- CuInGe2O6 [R3]: PBEsol E_f -1.34 eV/atom
- Th2PuS3 [C2/m]: r²SCAN E_f -2.08 eV/atom